DFT results

Rb2CuScF6 (space group Fm-3m)
functional: r2SCAN+rVV10
unit cell volume (Z = 4): 602.4 Å³

Y2Ir9B6 (space group R-3m)
functional: r2SCAN meta-GGA
unit-cell volume (hexagonal axes, 51 atoms): 703.8 Å³

SrPdIn (space group P-6m2)
functional: SevenNet-l3i5 (machine-learned potential)
remark: doubtful: it relaxed to a cell whose proportions differ from the given one's by over 8%
unit-cell volume: 80.31 Å³
number of atoms in the cell: 3
volume per atom: 26.77 Å³

TaOs2In (space group Fm-3m)
functional: MACE-MPA-0 (machine-learned potential)
volume of the conventional unit cell (16 atoms): 259.6 Å³
volume per atom: 16.22 Å³

Na3AlAs2 (space group Ibam)
functional: r2SCAN meta-GGA
unit-cell volume (Z = 4): 577.9 Å³
volume per atom: 24.08 Å³

In5ScN6 (space group P31m)
functional: WC
volume of the conventional unit cell: 186.9 Å³
number of atoms in the cell: 12
volume per atom: 15.57 Å³

Li2CoFe4O8 (space group P1)
functional: r2SCAN+U
cell volume (Z = 1): 183.3 Å³

MgWS4 (space group P2/c)
functional: r2SCAN meta-GGA
volume of the unit cell (12 atoms): 246.0 Å³

ZrGeTe (space group P4/nmm)
functional: r2SCAN+D4
cell volume V (6 atoms): 138.8 Å³

HfTi5C4 (space group C2/m)
functional: r2SCAN meta-GGA
unit-cell volume (20 atoms): 253.6 Å³

YInSe2 (space group R3m)
functional: r2SCAN meta-GGA
unit cell volume (hexagonal axes, Z = 3): 346.1 Å³

Cu5Cr2O10 (space group P-1)
functional: r2SCAN+U
unit-cell volume: 201.4 Å³
number of formula units Z: 1
volume per atom: 11.85 Å³